First-principles data

Q: What does r²SCAN, of the electrons alone give for Ba$_{2}$PbI$_{6}$ (space group Immm)?
A: The birefringence is 0.028 and the refr. index is 2.113.